Simulation summary

Calculations on rhombohedral yttrium carbide Y₂C (space group R3̄m) with GGA-PBEsol yield a lattice constant a of 3.562 Å, a lattice constant c of 18.27 Å, a density of 4.710 g/cm³ and a mean distance to the nearest neighbour of 2.453 Å. Experiment gives it a = 3.617, c = 17.96 Å (anti-CdCl2 type).
With r²SCAN, we obtain for orthorhombic molybdenum platinum germanide Mo₁₂PtGe₃ (space group Pmmm) a lattice constant a of 4.945 Å, a lattice constant b of 4.953 Å and a lattice constant c of 9.898 Å.
With HSE, we obtain for monoclinic Ca₂Cd₃Se₄Te (space group Cm) (uniaxially strained by +1.5% along [100]) a lattice constant a of 13.31 Å, a lattice constant b of 5.869 Å, a lattice constant c of 9.301 Å, a density of 5.568 g/cm³, a mean distance to the nearest neighbour of 2.829 Å and a shortest distance from Cd to its first shell of neighbours of 2.726 Å.
Calculations on trigonal titanium tantalum niobium nitride TiTaNbN₃ (space group P3m1) with r²SCAN yield a lattice constant a of 3.054 Å, a lattice constant c of 7.673 Å, a density of 9.745 g/cm³ and a mean distance to the nearest neighbour of 2.157 Å.